According to r2SCAN+rVV10, tetragonal La2YScO [P4/mmm] has a ρλ product along the least favorable axis of 16.9 ×10⁻¹⁶ Ω m².

According to r2SCAN meta-GGA, tetragonal HfZr2TiO [P4/mmm] has a ρλ product along the least favorable axis of 11.1 ×10⁻¹⁶ Ω m² and a spin polarization P of the electric current of -2 %.

According to r2SCAN meta-GGA, triclinic La3CoSn [P-1] has a ρλ product along the least favorable axis of 39.1 ×10⁻¹⁶ Ω m².

According to r2SCAN meta-GGA, orthorhombic DyVB4 [Pbam] has a ρλ product along the least favorable axis of 69.5 ×10⁻¹⁶ Ω m².